First-principles data

hexagonal Ce3AgSiS7 [P63, No. 173] / r2SCAN / magnetic moment per formula unit 0.00 μB
tetragonal Ti2Ir2Co2ZnAl [P-4m2, No. 115] / HSE06 (remark: doubtful; other calculations of this phase find no net moment) / magnetic moment 1.00 μB per formula unit
trigonal CuBe2CrO4 [P-3m1, No. 164] / r²SCAN+U / net moment 0.00 μB/formula unit
LuAgMgTe3 [P3m1] / r2SCAN / magnetic moment per formula unit 0.00 μB
rhombohedral TlLaS2 [R-3m, No. 166] / r²SCAN+rVV10 / net magnetic moment 0.00 μB/formula unit
Zr2Ti6N8Te [Cmmm] / r2SCAN / magnetic moment 0.00 μB per formula unit
cubic perovskite CsEuCl3 / PBE / total spin moment 7.0 μB per formula unit
orthorhombic Fe2PtNi5 [Cmmm, No. 65] / WC (remark: another spin order may be lower) / magnetic moment 9.37 μB/formula unit